GaAs, Mg migration by the vacancy mechanism, zinc-blende, on Ga's site, paired with a vacancy of Ga, charge -4 by HSE06 hybrid DFT (remark: The guest and the vacancy have formal charges of one sign, so they may repel, and be kept together only by the definition; In r2SCAN a form with the empty site further from the guest, or the host further rearranged, lies up to 0.2 eV below the lowest compact form; The r2SCAN search in 216 sites also met a path whose top is at only about 1.8 eV; this method missed its lab check) -> three-dimensional diffusion barrier 2.11 eV
4H-silicon carbide, Ge diffusing interstitially, charge state +2 by r2SCAN meta-GGA (remark: this method missed its lab check) -> migration energy within the (0 0 1) plane 2.06 eV
zincblende boron nitride, Mo diffusing interstitially, charge state +2 by RPA+ on r²SCAN's orbitals (remark: this method missed its lab check) -> three-dimensional diffusion barrier 1.72 eV